Computed values

chromium nickel silicide (CrNiSi₂) in No. 123; r²SCAN (remark: the magnetic order is undecided); total magnetic moment 1.7 μB per formula unit
NaAl₄As₃Te₂ in No. 38; HSEsol; net moment per formula unit 0.00 μB
RbTl₂GeS₃ in No. 12; r²SCAN+rVV10; net magnetic moment 0.00 μB per formula unit
Mo2O2(PO4)(P2O7) in P-1; r²SCAN+U; magnetic moment per formula unit 1.00 μB
CrMnFeGe in F-43m; r²SCAN; total magnetic moment per formula unit 1.03 μB
MoAu6Al in P4/mmm; HISS (remark: not the ground state); net moment per formula unit 3.87 μB
ThCoSi2 in Cmcm; r²SCAN; total spin moment 0.00 μB per formula unit
Mg2ZrMnN4 in P2/m; PBEsol+SOC (remark: another spin order may be lower); total spin moment 3.00 μB/formula unit
YScB₂O₆ in No. 2; r²SCAN; net moment per formula unit 0.00 μB
intermetallic MnNi₃ in No. 187; r²SCAN (remark: another spin order may be lower); net moment 5.97 μB/formula unit
potassium nickel hydride (K₂NiH₆) in No. 225; r²SCAN; total spin moment 0.00 μB/formula unit
intermetallic Fe₂AuNi₄ in No. 44; HISS (remark: another spin order may be lower); net magnetic moment 9.55 μB/formula unit
tungsten boride (W₃B₈) in No. 69; r²SCAN; total spin moment per formula unit 0.00 μB
intermetallic Y₃CrAl₃Sn₂ in No. 189; r²SCAN; net magnetic moment 0.00 μB/formula unit
vanadium niobium selenide (VNbSe₄) in No. 65; GGA-PBE (remark: another spin order may be lower); total magnetic moment per formula unit 0.68 μB
defect chalcopyrite MnGa₂S₄; r²SCAN+rVV10; total spin moment 0.00 μB/formula unit
intermetallic La₃Cu₂ in No. 127; r²SCAN; total spin moment 0.00 μB/formula unit
MgFe2As2 in P21/m; r²SCAN; magnetic moment per formula unit 0.00 μB
strontium nickel oxide (SrNi₄O₈) in No. 166; r²SCAN+U; total magnetic moment 0.00 μB per formula unit
In2MnSnTe4 in I-42m; GGA-PBE; net magnetisation per formula unit 0.00 μB
A15 Nb₃Al; vdW-DF2; total spin moment 0.00 μB/formula unit
hafnium copper hydride (Hf₂CuH₃) in No. 129; r²SCAN; magnetic moment 0.00 μB per formula unit
Mg2SiO4 in Cmc21; r²SCAN; magnetic moment per formula unit 0.00 μB
intermetallic TiWRe₂ in No. 225; r²SCAN; net moment per formula unit 0.00 μB